DFT results

Within r²SCAN, Nb<sub>2</sub>O<sub>4</sub>BrCl (Pmn2<sub>1</sub>) is found to have a unit-cell volume of 277.3 Å³ and a number of formula units Z of 2.
Within PBEsol, MgSn<sub>5</sub> (P-6m2) is found to have a unit-cell volume (6 atoms) of 153.1 Å³ and a volume per atom of 25.52 Å³.
ordered Ga<sub>0.5</sub>Al<sub>0.5</sub>Bi (Cm) was studied in PBEsol, where its unit-cell volume equals 255.1 Å³ and its number of atoms in the cell equals 8.
Ta8PdSe (P4/nmm) was studied in r²SCAN+rVV10, where its unit-cell volume equals 357.0 Å³ and its number of formula units Z equals 2.
Within r²SCAN-L, InPd6Te (P4/mmm) is found to have a unit-cell volume of 133.4 Å³ and a number of atoms in the cell of 8.
PtCu<sub>2</sub>Ga (P4/mmm) was studied in LDA, where its unit-cell volume equals 50.70 Å³ and its number of formula units Z equals 1.
FeGa<sub>3</sub> (P4<sub>2</sub>/mnm) was studied in r²SCAN, where its unit-cell volume (16 atoms) equals 248.5 Å³.
Within PBEsol, Rh<sub>2</sub>TiSn (I4/mmm) is found to have a unit-cell volume of 122.1 Å³ and a number of atoms in the cell of 8.
MgPt<sub>5</sub>As (P4/mmm) was studied in r²SCAN, where its unit-cell volume equals 111.0 Å³ and its number of atoms in the cell equals 7.
CuNi<sub>3</sub>O<sub>4</sub> (Cmmm) was studied in r²SCAN, where its unit-cell volume equals 146.6 Å³ and its number of atoms in the cell equals 16.
W<sub>7</sub>Ti (Pm-3) was studied in PET-OMAD-S (machine-learned potential), where its unit-cell volume (Z = 1) equals 127.1 Å³ and its volume per atom equals 15.89 Å³.
Within r²SCAN, Hf<sub>4</sub>BN<sub>3</sub> (Pm-3m) is found to have a unit-cell volume (Z = 1) of 96.80 Å³.
VTi5Al2 (R-3m) was studied in r²SCAN (remark: doubtful), where its unit-cell volume (hexagonal axes, Z = 3) equals 394.3 Å³.
Within OFR2, NiCuAg3 (Cm) is found to have a unit-cell volume (Z = 2) of 143.9 Å³.
Nb2CuC (P63/mmc) was studied in r²SCAN+rVV10, where its unit-cell volume (8 atoms) equals 110.8 Å³.
ordered ZnTe<sub>0.75</sub>Se<sub>0.25</sub> (I-42m) was studied in r²SCAN+rVV10, where its unit-cell volume (16 atoms) equals 425.6 Å³.
Within rigid-ion Morse (force field), cubic perovskite CaSnO<sub>3</sub> is found to have a unit-cell volume (Z = 1) of 64.69 Å³.
TlFeSe<sub>2</sub> (Fdd2) was studied in r²SCAN+rVV10, where its unit-cell volume equals 880.3 Å³ and its number of atoms in the cell equals 32.
Within r²SCAN+rVV10, PdPb<sub>2</sub> (I4/mcm) is found to have a unit-cell volume (12 atoms) of 277.8 Å³.
Within r²SCAN, La<sub>5</sub>Al<sub>2</sub>Sn<sub>2</sub> (Cmce) is found to have a unit-cell volume of 1187 Å³, a number of formula units Z of 4 and a volume per atom of 32.96 Å³.
La3PbN (Pm-3m) was studied in PBE, where its unit-cell volume (Z = 1) equals 135.7 Å³.
Within PBEsol, PbZn3Se3Te (R3m) is found to have a unit-cell volume (hexagonal axes, Z = 3) of 650.8 Å³.
Within PBEsol, Zr<sub>2</sub>CuPdAl<sub>2</sub> (C2/m) is found to have a unit-cell volume of 195.7 Å³ and a number of atoms in the cell of 12.
Ba2AlO4 (I4/mmm) was studied in PBEsol, where its unit-cell volume (Z = 2) equals 199.9 Å³ and its volume per atom equals 14.28 Å³.